Calculated properties

According to r²SCAN, the (100) surface of L10 TiGa [P4/mmm] has a surface energy of 1.91 J/m². At the r²SCAN level, a (114)-oriented surface of Re4WNbTa4 [I4/mmm] shows a surface energy of 3.76 J/m². According to r²SCAN, a (10-10)-oriented surface of Al3CuSc3Si2 [P-62m] has a surface energy of 1.38 J/m². At the r²SCAN level, a (20-21)-oriented surface of Co3Mo2Si Laves phase shows a surface energy of 2.77 J/m². According to r²SCAN, a (001)-oriented surface of Sn2Ti [Fddd] has a surface energy of 0.92 J/m². At the r²SCAN level, a (111)-oriented surface of FeMnY2O6 [P2_1/c] shows a surface energy of 1.20 J/m². At the r²SCAN level, the (211) surface of Cu2HgSiS4 [I-4] (remark: perhaps lowered by a distortion) shows a surface energy of 0.48 J/m². At the PET-MAD-S 1.6 (machine-learned potential) level, a (100)-oriented surface of BiYLa [P4/nmm] (11.5 Å thick) shows a surface energy of 0.97 J/m². According to r²SCAN, a (20-23)-oriented surface of hcp scandium has a surface energy of 1.35 J/m². At the optB86b-vdW level, a (110)-oriented surface of ZnCo2Ge [P4/mmm] (4.0 Å thick) (remark: doubtful: it includes the strain energy of another functional's geometry) shows a surface energy of 1.64 J/m². According to r²SCAN+rVV10, a (112)-oriented surface of Zn6Rh [C2/c] has a surface energy of 1.37 J/m². At the r²SCAN+rVV10 level, a (211)-oriented surface of tin diselenide [Pa-3] shows a surface energy of 0.25 J/m².